| compound | symmetry | method | result |
|---|---|---|---|
| Ti₄C₃O | #65 | DFT-r2SCAN | electron–phonon mass-enhancement parameter λ 0.37; percentage of the electron-phonon coupling constant λ from the three lowest branches 21 %; T_c 0.46 K; superconducting critical temperature T_c (anisotropic calculation) 0.63 K; McMillan T_c 0.53 K; superconducting transition temperature from the Allen–Dynes formula 0.54 K |
| Co₂MnTi | #123 | DFT-PBEsol | electron-phonon coupling strength in the minority spin channel 0.15; λ_tr (minority spin) 0.16 |
| Y4CN | Imma | DFT-r2SCAN | electron–phonon mass-enhancement parameter λ 0.30; percentage of the electron-phonon coupling constant λ from the three lowest branches 9 %; T_c 0.00 K; superconducting critical temperature T_c (anisotropic calculation) 0.00 K; renormalized Sommerfeld coefficient γ_0(1 + λ_ep) 11 mJ/(K² mol of formula units); DOS at E_F summed over both spin channels 0.58 per eV per atom |